Q: What does r2SCAN+SOC give for FeNiAs [P4/nmm]?
A: The orbital magnetic moment of nickel with spins along c is 0.001 μ_B and the Ni orbital moment for magnetization along the a axis is 0.007 μ_B.

Task: estimate the r2SCAN+rVV10 result for amorphous Ge28Te72 (remark: a learned potential made the glass).
Answer: specific heat capacity in the harmonic approximation at 100 K 0.178 J g⁻¹ K⁻¹, specific heat capacity in the harmonic approximation at 150 K 0.200 J g⁻¹ K⁻¹, specific heat capacity in the harmonic approximation at 200 K 0.209 J g⁻¹ K⁻¹, specific heat capacity in the harmonic approximation at 250 K 0.213 J g⁻¹ K⁻¹, specific heat capacity in the harmonic approximation at 300 K 0.216 J g⁻¹ K⁻¹ and specific heat capacity in the harmonic approximation at 400 K 0.219 J g⁻¹ K⁻¹

Task: estimate the DFT-r2SCAN result for the (221) Zr4N surface [Cmce, No. 64].
Answer: electron work function 3.7 eV

Q: What does DFT-r2SCAN give for the 193Ir Mössbauer spectrum of RhIrPt2 [R3m]?
A: The isomer shift at Ir nuclei with respect to a metallic Ir absorber is 0.10 mm/s.

Task: estimate the DFT-HSE06 result for Sb8Se3S9 [P-1, No. 2].
Answer: σ/τ at zero doping and T = 900 K 0.00040 ×10¹⁸ per Ω m s

Task: estimate the OFR2 result for a W atom occupying a Ta lattice site (W_Ta) (15-fold site) in Ta4Cr3 [Cmmm, No. 65] (1 in every 16 substituted) (remark: doubtful: it includes the strain energy of another functional's geometry).
Answer: substitution energy 0.4 eV

Q: What does DFT-r2SCAN give for NbCoRhZn [F-43m, No. 216]?
A: The occupation n_3d per Zn atom is 9.9 and the mean energy of the filled zinc 3d states measured from the Fermi level is -7.25 eV.

Task: estimate the r2SCAN+rVV10 result for C8H16N2O2 [P2_1/c, No. 14].
Answer: enthalpy of formation -0.3 eV/atom

Task: estimate the DFT-HSE06 result for K2FeF5 [Pnma, No. 62].
Answer: calculated minimum direct band gap 5.27 eV

Task: estimate the DFT-HSE06 result for Sr5Pa3O12 [P-62m, No. 189].
Answer: calculated energy gap for one spin direction 5.32 eV

Task: estimate the r2SCAN+rVV10 result for GeSi2As3 [C2/m, No. 12] (for T = 300 K).
Answer: κ_ph ∥ a 6.3 W/(m·K), LTC along the b-axis 43 W/(m·K) and c-axis lattice thermal conductivity 8.4 W/(m·K)

Q: What does DFT-r2SCAN give for K2BeO2 [P2_1/c, No. 14]?
A: The modulus of rigidity is 13.5 GPa, the tensile modulus is 36.5 GPa, the lateral contraction ratio ν is 0.35, the density ρ is 2.49 g/cm^3, the modulus of hydrostatic compression is 38.4 GPa and the universal anisotropy index A^U is 1.3.

Q: What does r2SCAN+rVV10 give for bismuth selenide (0001) [R-3m] with a PdCoO2(01-15) [R-3m] overlayer?
A: The shortest nearest-neighbor distance across the interface is 2.35 Å and the interface dipole is -0.90 eV.

Q: What does DFT-r2SCAN give for Sr5Sn2P6 [Pbam, No. 55]?
A: The density ρ is 4.06 g/cm^3, the E_hull (compound itself excluded from the hull) is 14 meV atom⁻¹ and the cohesive energy (E_coh) is 3.78 eV/atom.

Q: What does r2SCAN+rVV10 give for amorphous boron-nitrogen-hydrogen (69 at.% B, 10 at.% N and 21 at.% H, 1.824 g/cm3) (remark: a learned potential made the glass; the alloy has partly unmixed; this method failed its lab check; its conductivities tend to be low)?
A: The Allen-Feldman thermal conductivity at 300 K is 0.931 W/(m·K) and the thermal diffusivity at 300 K is 0.435 mm²/s.

Task: estimate the DFT-r2SCAN result for Np2N [P-3m1].
Answer: ħω_p (intraband, unscreened) 2.73 eV, smallest eigenvalue of the unscreened plasma frequency tensor 2.39 eV, energy of the lowest-lying plasmon 16.76 eV, absorptance averaged over the solar spectrum in the opaque limit 46 %, visible light transmittance of a 10 nm film 21 % and width of the energy range where the principal components of Re ε differ in sign 0.00 eV

Q: What does r2SCAN+rVV10 give for C14H42CdN4O16 [C2]?
A: The mean Bader atomic volume of nitrogen is 12.5 Å^3, the mean Bader atomic volume of hydrogen is 3.9 Å^3, the mean Bader atomic volume of cadmium is 14.8 Å^3, the mean Bader atomic volume of carbon is 6.9 Å^3 and the mean Bader atomic volume of oxygen is 17.5 Å^3.

Q: What does r2SCAN shifted to the HSE06 gap give for Bi2AmO4I [P4/mmm, No. 123]?
A: The refractive index in the long-wavelength limit is 2.33, the optical dielectric constant is 5.44, the optical constant n at 589 nm is 2.42, the Δn(λ → ∞) is 0.099, the Δn at 589 nm is 0.119 and the photon energy hν at the 1 per micron onset of direct absorption is 3.19 eV.

Q: What does DFT-r2SCAN give for Ba3ZnSb2O9 [P6_3/mmc, No. 194] (for T = 600 K)?
A: The phonon thermal conductivity (κ_ph) is 1.2 W/(m·K), the κ_lat without phonon-isotope scattering is 1.2 W/(m·K), the lattice thermal conductivity including grain-boundary scattering (100 nm grains) is 1.2 W/(m·K), the lattice thermal diffusivity is 0.45 mm²/s, the constant-volume heat capacity is 2.71 MJ/(m³ K) and the heat-capacity-weighted mean anharmonic linewidth relative to frequency (%) is 8.0.

Task: estimate the DFT (LDA) result for Ti [P6/mmm] (remark: without LO-TO splitting).
Answer: highest Γ-point phonon frequency 227 cm⁻¹

Task: estimate the DFT-r2SCAN result for La4Pt2Cu5 [P2/m, No. 10].
Answer: density of states at the Fermi level with spin-orbit coupling 0.60 per eV per atom and cohesive energy per atom with spin-orbit coupling (SOC) 4.54 eV/atom

Q: What does SevenNet-0 (machine-learned potential) give for ZnZrPbO5 [P-1, No. 2] (remark: without LO-TO splitting)?
A: The highest Γ-point phonon frequency is 660 cm⁻¹.

Task: estimate the r2SCAN+rVV10 result for LaAgSeS [R-3m, No. 166] (remark: elastically unstable).
Answer: density ρ 5.90 g/cm^3

Task: estimate the DFT-r2SCAN result for Ca2Pd2O5 [Pbam, No. 55].
Answer: enthalpy of formation -1.7 eV/atom